BaSrRu2O6 in No. 123 was studied in MACE-MPA-0 (machine-learned potential), where its unit cell volume equals 130.0 Å³ and its number of formula units Z equals 1.

Within r2SCAN+D3(BJ), CdGa2Bi2 in No. 65 is found to have a unit cell volume of 261.2 Å³ and a number of atoms in the cell of 10.

Hf2TcIn in No. 123 was studied in r2SCAN meta-GGA, where its unit cell volume equals 77.48 Å³, its number of formula units Z equals 1 and its volume per atom equals 19.37 Å³.

Within GGA-PBE, FePtPdNi in No. 65 is found to have a unit cell volume (Z = 4) of 219.1 Å³.

Within GGA-PBEsol, MnNi5Al4 in No. 123 is found to have a unit cell volume (10 atoms) of 117.5 Å³ and a volume per atom of 11.75 Å³.

Within rVV10, Hf3SSe5 in P3m1 is found to have a unit cell volume of 227.5 Å³, a number of formula units Z of 1 and a volume per atom of 25.28 Å³.

AlB2-type TiB2 in P6/mmm was studied in optPBE-vdW, where its unit cell volume equals 25.94 Å³ and its number of atoms in the cell equals 3.

BaTa2S6 in No. 162 was studied in BLYP, where its unit cell volume equals 256.4 Å³ and its number of atoms in the cell equals 9.

Gd2MgAl2 in No. 127 was studied in r2SCAN meta-GGA, where its unit cell volume (10 atoms) equals 251.3 Å³.

Within GGA-PBEsol, KAg2Sb in P21/m is found to have a unit cell volume of 210.8 Å³ and a number of formula units Z of 2.

Within r2SCAN meta-GGA, NaTl2InSe4 in I422 is found to have a unit cell volume of 436.8 Å³ and a number of formula units Z of 2.

Within r2SCAN meta-GGA, Ta3NbMn2 in P4/mmm is found to have a unit cell volume (6 atoms) of 92.84 Å³.

rock-salt strontium telluride in No. 225 was studied in r2SCAN meta-GGA, where its unit cell volume (Z = 4) equals 302.4 Å³.

Ga2GeO5 in No. 10 was studied in r2SCAN meta-GGA, where its unit cell volume equals 671.4 Å³ and its number of formula units Z equals 8.

Nb3Au in No. 129 was studied in HSE12, where its unit cell volume (8 atoms) equals 141.3 Å³.

Within r2SCAN+rVV10, Sc3Pt5Bi4 in P-43m is found to have a unit cell volume of 267.6 Å³, a number of formula units Z of 1 and a volume per atom of 22.30 Å³.

Within r2SCAN meta-GGA, KSrTlCl6 in P312 is found to have a unit cell volume (Z = 1) of 296.5 Å³.

Within r2SCAN+rVV10, LaYNiS5 in No. 12 is found to have a unit cell volume (Z = 20) of 3306 Å³.

mercury sulfide (HgS) in No. 136 was studied in GGA-PBEsol, where its unit cell volume equals 213.4 Å³ and its number of atoms in the cell equals 8.

Within HSE06 hybrid DFT, PtZn2Au in P4/mmm is found to have a unit cell volume (Z = 1) of 60.54 Å³ and a volume per atom of 15.13 Å³.

AlGa5NP2As3 in No. 8 was studied in PET-MAD-S 1.6 (machine-learned potential), where its unit cell volume equals 470.1 Å³, its number of formula units Z equals 2 and its volume per atom equals 19.59 Å³.

Within TM, Ga3B3As4Sb2 in No. 156 is found to have a unit cell volume (Z = 1) of 232.9 Å³.

Within r2SCAN meta-GGA, Ba9Mg4H in No. 87 is found to have a unit cell volume of 1291 Å³ and a number of atoms in the cell of 28.

Within GGA-PBEsol, VMnFeGa in No. 93 is found to have a unit cell volume of 183.8 Å³ and a number of atoms in the cell of 16.